{"compound": "rhombohedral Li₅Zr₃S₈", "space_group": "R-3m, rhombohedral", "method": "r²SCAN", "cell volume (hexagonal axes, 48 atoms) [Å³]": 853.4, "volume per atom [Å³]": 17.78}
{"compound": "rhombohedral BaNbSb₂", "space_group": "R-3m, rhombohedral", "method": "r²SCAN", "cell volume (hexagonal axes) [Å³]": 361.5, "number of formula units Z": 3}
{"compound": "GdBiO3", "space_group": "P21/m", "method": "r²SCAN", "cell volume [Å³]": 150.3, "number of atoms in the cell": 10}
{"compound": "rhombohedral Ag₂ReMoO₆", "space_group": "R-3, rhombohedral", "method": "GGA-PBE", "cell volume (hexagonal axes) [Å³]": 356.8, "number of formula units Z": 3, "volume per atom [Å³]": 11.89}
{"compound": "tetragonal AlVO₄", "space_group": "I-4m2, tetragonal", "method": "GGA-PBE", "cell volume [Å³]": 125.1, "number of atoms in the cell": 12}
{"compound": "orthorhombic MgSn₂ZnO₄", "space_group": "Pmm2, orthorhombic", "method": "rev-vdW-DF2", "cell volume [Å³]": 145.9, "number of formula units Z": 1}
{"compound": "Ta17Se3S4", "space_group": "C2/m", "method": "r²SCAN+rVV10", "cell volume (96 atoms) [Å³]": 1698, "volume per atom [Å³]": 17.69}
{"compound": "hexagonal ZrPdGa", "space_group": "P6₃/mmc, hexagonal", "method": "LAK", "cell volume (Z = 2) [Å³]": 107.6}
{"compound": "tetragonal MoPt₂Al", "space_group": "P4/mmm, tetragonal", "method": "MACE-MPA-0 (machine-learned potential)", "cell volume [Å³]": 59.02, "number of formula units Z": 1}
{"compound": "orthorhombic V₃C", "space_group": "Cmcm, orthorhombic", "method": "PET-OMat-S (machine-learned potential)", "cell volume (16 atoms) [Å³]": 174.6}
{"compound": "InAlBi2", "space_group": "I-42d", "method": "r²SCAN+rVV10", "cell volume (16 atoms) [Å³]": 554.9}
{"compound": "LaZnSbO", "space_group": "P4/nmm", "method": "GGA-PBE", "cell volume (8 atoms) [Å³]": 174.0}